Simulation summary

rhombohedral AcRa2SbO6 [R-3, No. 148] by r²SCAN -> volume of the conventional unit cell (hexagonal axes, Z = 3) 520.5 Å³
tetragonal LiAs [P4/mmm, No. 123] by LAK -> volume of the conventional unit cell 32.76 Å³, number of atoms in the cell 2, volume per atom 16.38 Å³
tetragonal CuAuPd6 [P4/mmm, No. 123] by EAM (force field) -> volume of the conventional unit cell 117.6 Å³, number of formula units Z 1, volume per atom 14.71 Å³
orthorhombic Ga2AlN3 [Imm2, No. 44] by TM -> volume of the conventional unit cell (12 atoms) 133.2 Å³